Computed values

- Li2IrGe (F-43m): r2SCAN volume of the conventional unit cell 207.0 Å³, number of atoms in the cell 16, volume per atom 12.94 Å³
- Sr4Ni (Pm-3m): r2SCAN volume of the conventional unit cell (Z = 1) 217.7 Å³, volume per atom 43.54 Å³
- quartz-type germania: LDA volume of the conventional unit cell 115.0 Å³, number of atoms in the cell 9, volume per atom 12.78 Å³
- orthorhombic CsThICl3F (Pnma): r²SCAN+rVV10 volume of the conventional unit cell 1032 Å³, number of atoms in the cell 28